Simulation summary

| crystal | symmetry | method | result |
|---|---|---|---|
| Ca3MoO6 | C2/m, No. 12 | HSE06 | cell volume V 261.2 Å³; number of formula units Z 2 |
| Bi2Fe2Mn2O9 | P2_1/c, No. 14 | PBE+U | volume of the conventional unit cell 433.8 Å³; number of formula units Z 2 |
| Cs2Cu2Te4Zr | C222, No. 21 | PBEsol | unit cell volume 590.0 Å³; number of formula units Z 2 |
| ZrSi2-type hafnium digermanide | - | r2SCAN | cell volume 213.5 Å³; number of atoms in the cell 12 |